Simulation summary

| compound | method | result |
|---|---|---|
| TaN (10-11) (P-62m)/monoclinic Ni3Sn4 (100) | r2SCAN+rVV10 | minimum interfacial distance 1.88 Å; ΔΦ (TaN relative to Ni3Sn4) -0.298 eV |
| orthorhombic NiSi (111)/monoclinic Li3TaO4 (001) | r2SCAN+rVV10 | minimum interfacial distance 1.73 Å; interface dipole 0.73 eV |
| P63/mmc Hf(10-10) on I4/m Ga2Te5(100) | r2SCAN+rVV10 | minimum interfacial distance 2.76 Å; interface dipole -1.14 eV |
| cubic perovskite RbCaF3 (110)/cuprite Cu2O (110) | r2SCAN+rVV10 | minimum interfacial distance 1.84 Å |
| trigonal SiO2 (10-10)/rhombohedral Sr3P2O8 (01-12), coincidence cell 2 | r2SCAN+rVV10 | minimum interfacial distance 1.66 Å |
| Fm-3m Th(111) on P63/mmc MoTe2(0001) | r2SCAN+rVV10 | minimum interfacial distance 3.29 Å; interface dipole -0.61 eV |
| hexagonal close-packed Lu (10-10)/orthorhombic MoO3 (100) | r2SCAN+rVV10 | minimum interfacial distance 2.06 Å; interface dipole -2.91 eV |
| orthorhombic PtSi (101)/hexagonal PrBr3 (10-10) | r2SCAN+rVV10 | minimum interfacial distance 2.59 Å; interface dipole 0.55 eV |
| bct In (101)/rhombohedral SnSb2Te4 (0001) | r2SCAN+rVV10 | minimum interfacial distance 3.20 Å; interface dipole -0.306 eV |
| hexagonal CaTa4O11 (10-12)/cubic GeTe (110) | r2SCAN+rVV10 | minimum interfacial distance 1.86 Å |